| compound | symmetry | method | volume of the unit cell (hexagonal axes) [Å³] | number of atoms in the cell |
|---|---|---|---|---|
| NaLi2MoF6 | R-3 | MACE-MPA-0 (machine-learned potential) | 389.4 | 30 |